First-principles data

Task: estimate the PET-MAD corrected by r2SCAN, by thermodynamic integration result for the yttrium telluride Y2Te3 (space group Fddd).
Answer: melting temperature from a DFT-corrected interatomic potential 1785 K, enthalpy of fusion from a DFT-corrected potential 109.5 kJ/mol and ΔV/V on melting (DFT-corrected MLIP) 2.6 %
Experimentally, Y2Te3 (Fddd) has a melting point of 1525 °C.